BEEF-vdW predicts that Ir3Si (I4/mcm) has a volume of the conventional unit cell (Z = 4) of 225.1 Å³ and a volume per atom of 14.07 Å³.

r²SCAN predicts that indium oxide (In<sub>2</sub>O<sub>3</sub>) (No. 62) has a volume of the conventional unit cell (20 atoms) of 248.4 Å³ and a volume per atom of 12.42 Å³.

r²SCAN gives Cd3Hg2SSe4 (R3m) a volume of the conventional unit cell (hexagonal axes) of 854.9 Å³, a number of formula units Z of 3 and a volume per atom of 28.50 Å³.

PBEsol gives hcp cadmium a volume of the conventional unit cell of 42.01 Å³ and a number of atoms in the cell of 2.

PBEsol predicts that CdSb<sub>2</sub> (No. 205) has a volume of the conventional unit cell (12 atoms) of 335.7 Å³.

r²SCAN predicts that Fe3Ni2 (R-3m) has a volume of the conventional unit cell (hexagonal axes) of 171.6 Å³, a number of formula units Z of 3 and a volume per atom of 11.44 Å³.

MACE-MPA-0 (machine-learned potential) predicts that Ge<sub>2</sub>Sn (No. 156) has a volume of the conventional unit cell (Z = 4) of 325.5 Å³.

WC gives Ca2PtO4 (Cmmm) a volume of the conventional unit cell (Z = 2) of 199.9 Å³.